Compound	Space group	Case	Functional	Remark	Result	experimental value
In6IrMg12	R-3, #148	193Ir Mössbauer resonance	r²SCAN	-	Ir Mössbauer isomer shift with respect to iridium metal -0.62 mm/s	-
ZnNiCoSc	F-43m, #216	-	r²SCAN	-	maximum spin moment within an atomic sphere 1.24 μB	-
ZrSe2S	P21/m	-	r2SCAN+rVV10	-	E_exf 18.5 meV/Å^2; E_exfoliation 46 meV per atom; exfoliation energy for a more favorable stacking order 20.4 meV/Å^2; single-layer ionization energy (IE) 5.54 eV; χ (monolayer) 4.58 eV	-
trigonal Ta2N (0001)/hexagonal WS2 (0001) stack	-	-	r2SCAN+rVV10	this method failed a lab check: work of separation	interface separation energy 2.45 J/m²	-
Fe2Lu	P63/mmc, #194	neutral Lu-site vacancy, supercell of 36 atoms, under iron-rich conditions	PBEsol	-	E_f 2.52 eV	-
C15H10Cl2O	P-1, #2	C-site vacancy, lattice site 2i, frac. coords [0.42, 0.48, 0.32]	HSE06	-	charge-state transition level (1+/0) referenced to the VBM 0.02 eV; charge-state transition level (1+/0) under the CBM 2.94 eV	-
WMnZn2O6	R3, #146	-	r2SCAN+U	-	B/G 2.39; longitudinal speed of sound 5.70 km/s; shear wave velocity 2.95 km/s; mean acoustic wave velocity 3.31 km/s; θ_D 441 K; κ_L,min 1.3 W/mK	-
TiHf2Se3Te3	P3m1, #156	1 GPa	r2SCAN+D3(BJ)	-	lowest zone-center optical phonon frequency (negative if imaginary) 21.00 cm^-1	-
In2Zn3O6	P1, #1	-	r²SCAN	-	B/G 3.24; longitudinal speed of sound 5.77 km/s; shear wave velocity 2.70 km/s; mean acoustic wave velocity 3.04 km/s; θ_D 389 K; κ_L,min 1.1 W/mK	-
NiPt2Cu	P4/mmm	-	r²SCAN	-	site-resolved magnetic moment (Ni) 0.94 μB; site-resolved magnetic moment (Pt) 0.23 μB; site-resolved magnetic moment (Cu) 0.03 μB	-
RbTl2TiCl6	P-1	-	r2SCAN+U+rVV10	-	hole effective mass at 10° from [101] 2.1 m_0; hole effective mass at 8° from [10−1] 6.7 m_0; effective hole mass at 2 degrees from the direction perpendicular to the a–c plane 36 m_0	-
LiBeP	P4/nmm	-	HSE06 with spin-orbit coupling where it matters, over all directions	-	average electron effective mass 0.33 m_0	-
SnSi7	P-4m2	-	PBEsol on HSE06 bands + SOC	doubtful	electron mobility averaged over all directions at 300 K 753.9 cm²/Vs; electron mobility perpendicular to the c axis at 300 K 1087 cm²/Vs; electron mobility parallel to c at 300 K 87.70 cm²/Vs; electron mobility (strain-plane average, 300 K) 1087 cm²/Vs; electron mobility perpendicular to the strained plane at 300 K 87.70 cm²/Vs; μ_p at 300 K (isotropic average) 2588 cm²/Vs	-
lithium tungsten oxide-IV	-	-	r²SCAN	-	convex hull distance ΔE_hull 7 meV per atom; cohesive energy 5.63 eV atom⁻¹; D_calc 6.04 g/cc; ΔE_f with SOC -2.407 eV atom⁻¹	Li2WO4 (trigonal, R-3): formation enthalpy = -1604 kJ/mol
MgPtTe	F-43m	-	HSE06	-	computed band gap with SOC 0.00 eV	-
Al4CoCa3O10	Pca21, #29	-	r2SCAN+U	-	Bader volume averaged over Ca sites 12.4 Å³; Bader volume averaged over Co sites 11.4 Å³; Bader volume averaged over Al sites 3.5 Å³; Bader volume averaged over O sites 16.7 Å³	-
Rh2HfAl	I4/mmm	-	r²SCAN	-	density of states at the Fermi level 0.27 per eV per atom	-
Co5Sr6O15	C2, #5	-	r2SCAN+U	-	Sr RMS displacement per axis at 0 K 0.040 Å; Co RMS displacement per axis at 0 K 0.035 Å; O RMS displacement per axis at 0 K 0.056 Å	-
Ir4Mg3Ge4	Immm, #71	193Ir Mössbauer resonance	r²SCAN	-	average Mössbauer isomer shift (IS) referenced to iridium metal 0.17 mm/s	-
Au2LaCaSb2	P63/mmc, #194	-	r2SCAN+rVV10	-	calcium electric field gradient (V_zz) 0.29 ×10²¹ V/m²; electric field gradient asymmetry η at the calcium nucleus 0.00; magnitude of C_Q(Ca) 0.288 MHz; position of the highest-frequency peak in the calcium NQR spectrum 0.062 MHz; lanthanum electric field gradient (V_zz) 4.71 ×10²¹ V/m²; electric field gradient asymmetry η at the lanthanum nucleus 0.00	-
Mg3BeTe3S	Cm, #8	-	PET-OMat-S (machine-learned potential)	-	volume 28.2 Å³/atom	-
rock-salt SrTe	Fm-3m	holes	r2SCAN + SOC	-	thermopower at 600 K for a doping level of 1e+18 cm⁻³ 558 μV K⁻¹; thermopower at 600 K for a doping level of 1e+19 cm⁻³ 361 μV K⁻¹; thermopower at 600 K for a doping level of 1e+20 cm⁻³ 177 μV K⁻¹; thermopower at 600 K for a doping level of 1e+21 cm⁻³ 58 μV K⁻¹	-
nickel niobate	P321, #150	-	r2SCAN+U and HSE06	-	maximum thickness-shear electromechanical coupling coefficient k² 0.1 %; largest thin-film piezoelectric coefficient e_31,f 0.98 C/m2; highest figure of merit for piezoelectric energy harvesting 4.2 GPa	-
CaSnTe2	P4/mmm	-	HSE06	-	computed E_g^dir 0.655 eV	-